HfZrSbAs (space group P-6m2), (11-20) surface, 9.7 Å film by r²SCAN+SOC (remark: doubtful: it includes the strain energy of another functional's geometry) -> surface energy 1.48 J m-2
Cu2ZnO4 (space group R3m) by HSE06 -> calculated band gap E_g 0.53 eV
ordered Hg0.5Zn0.5O (space group R-3m, no. 166) by PBEsol -> V/N 13.4 Å³/atom
KCaBeF5 (space group C2/c) by r2SCAN -> average Bader charge of K 0.90 e, average Bader charge of Ca 1.69 e, average Bader charge of Be 1.78 e, average Bader charge of F -0.87 e